{"compound": "Ga2 Se1 Te1", "space_group": "R3m", "method": "DFT-LDA", "conventional cell volume (hexagonal axes) [Å³]": 313.0, "number of formula units Z": 3}
{"compound": "Ag3 Al1 Ga2 Se6", "space_group": "C2", "method": "SevenNet-0 (machine-learned potential)", "conventional cell volume [Å³]": 615.6, "number of atoms in the cell": 24}
{"compound": "O3 Sb1 Y1", "space_group": "R3m", "method": "GGA-PBEsol", "cell volume (hexagonal axes, 15 atoms) [Å³]": 261.0}
{"compound": "silica (SiO2)", "space_group": "Fddd", "method": "DFT-LDA", "volume of the unit cell (48 atoms) [Å³]": 642.4, "volume per atom [Å³]": 13.38}
{"compound": "TaP", "space_group": "I41md", "method": "HSE", "unit cell volume (8 atoms) [Å³]": 124.7, "volume per atom [Å³]": 15.58}
{"compound": "Ag4CaAs2", "space_group": "R-3m", "method": "PET-OMat-S (machine-learned potential)", "volume of the unit cell (hexagonal axes, 21 atoms) [Å³]": 424.6}
{"compound": "B3N2As", "space_group": "P3m1", "method": "MACE-MPA-0 (machine-learned potential)", "volume of the unit cell (6 atoms) [Å³]": 49.75}
{"compound": "Cd1 S1 Sn1 Te1", "space_group": "Pm", "method": "PET-OMat-S (machine-learned potential)", "cell volume V (8 atoms) [Å³]": 235.0}
{"compound": "F6 K1 Na1 Zr1", "space_group": "P-31c", "method": "r²SCAN", "cell volume V [Å³]": 316.1, "number of formula units Z": 2, "volume per atom [Å³]": 17.56}
{"compound": "GaAl4N5", "space_group": "I4/m", "method": "GGA-PBEsol", "unit-cell volume [Å³]": 170.3, "number of formula units Z": 2}
{"compound": "Na4 P2 Se6", "space_group": "P-1", "method": "r2SCAN+rVV10", "conventional cell volume [Å³]": 311.9, "number of atoms in the cell": 12}
{"compound": "Rb2SeCl4Br2", "space_group": "I4/mmm", "method": "GGA-PBEsol", "volume of the unit cell [Å³]": 523.2, "number of formula units Z": 2, "volume per atom [Å³]": 29.07}
{"compound": "GaB2P3", "space_group": "P3m1", "method": "r²SCAN", "conventional cell volume [Å³]": 86.91, "number of formula units Z": 1}
{"compound": "La2 O6 Sc1 Y1", "space_group": "P21/c", "method": "r²SCAN", "unit cell volume [Å³]": 286.2, "number of atoms in the cell": 20, "volume per atom [Å³]": 14.31}
{"compound": "calcium sulfate (CaSO4)", "space_group": "P6422", "method": "r²SCAN", "volume of the conventional unit cell [Å³]": 265.5, "number of atoms in the cell": 18}
{"compound": "Si1 Ta1", "space_group": "Cmmm", "method": "PET-OMat-S (machine-learned potential)", "conventional cell volume (4 atoms) [Å³]": 63.41, "volume per atom [Å³]": 15.85}
{"compound": "B2 Fe1 Mn1", "space_group": "Imm2", "method": "HISS", "remark": "doubtful: a missing or small moment may come from starting with too little spin, or none", "unit cell volume [Å³]": 64.10, "number of formula units Z": 2}
{"compound": "zinc-blende CdTe", "space_group": "F-43m", "method": "DFT-LDA", "conventional cell volume [Å³]": 260.4, "number of atoms in the cell": 8}
{"compound": "Be1 Ga1 Ni2", "space_group": "Fm-3m", "method": "r²SCAN", "unit-cell volume (16 atoms) [Å³]": 167.4, "volume per atom [Å³]": 10.46}
{"compound": "barium nickelate (BaNiO3)", "space_group": "P63mc", "method": "r²SCAN", "remark": "doubtful", "volume of the conventional unit cell (10 atoms) [Å³]": 132.2, "volume per atom [Å³]": 13.22}
{"compound": "Ir2 Si2 Th1", "space_group": "P4/nmm", "method": "r²SCAN", "unit cell volume (Z = 2) [Å³]": 173.3}
{"compound": "Au1 Mn1 Ni1", "space_group": "I4mm", "method": "BLYP", "remark": "not the ground state", "unit cell volume (Z = 2) [Å³]": 91.09}
{"compound": "Na2IrF6", "space_group": "P42/mnm", "method": "r²SCAN", "unit cell volume [Å³]": 250.4, "number of atoms in the cell": 18}
{"compound": "Al6 Mg4 O12 S1", "space_group": "I-43m", "method": "r²SCAN", "unit cell volume [Å³]": 623.3, "number of formula units Z": 2}
{"compound": "Ga2 La1 Mg1 Zn1", "space_group": "I-4m2", "method": "r²SCAN", "volume of the conventional unit cell (Z = 2) [Å³]": 210.2}
{"compound": "Ag1 Ca1 Te3 Y1", "space_group": "Cmcm", "method": "r²SCAN", "volume of the conventional unit cell (Z = 4) [Å³]": 718.2}
{"compound": "Ba1 Rh1 Zn2", "space_group": "R-3m", "method": "GGA-PBEsol", "volume of the conventional unit cell (hexagonal axes) [Å³]": 272.6, "number of formula units Z": 3}
{"compound": "B1 O2 Se1 Y1", "space_group": "Cmc21", "method": "AM05", "unit cell volume (20 atoms) [Å³]": 384.5, "volume per atom [Å³]": 19.22}
{"compound": "molybdenum sulfide selenide (MoSeS)", "space_group": "P-3m1", "method": "r2SCAN+D3(BJ)", "conventional cell volume (12 atoms) [Å³]": 229.4}
{"compound": "La8 Te1", "space_group": "P-62m", "method": "GGA-PBEsol", "conventional cell volume [Å³]": 304.4, "number of formula units Z": 1}
{"compound": "Cl8 Rb1 Tl2 U1", "space_group": "P2/m", "method": "r2SCAN+rVV10", "volume of the conventional unit cell [Å³]": 393.4, "number of atoms in the cell": 12}
{"compound": "Co2 Ru1 Si6", "space_group": "P-3m1", "method": "PET-OMat-S (machine-learned potential)", "cell volume (Z = 1) [Å³]": 122.7, "volume per atom [Å³]": 13.63}